Crystal	Space group	Case	Method	Calculated ε(lowest unoccupied) − ε(highest occupied) [eV]
ordered Sn₀.₁₂₅Ge₀.₇₅Si₀.₁₂₅	Pm	point defect P_Si, 25% P doping	r2SCAN+rVV10	0.000
CaWO₄	C2/c	neutral point defect Wᵢ, 24 atoms/cell	DD-r2SCANH	3.166
BaAgSb	P63/mmc	-	DFT (LDA)	0.081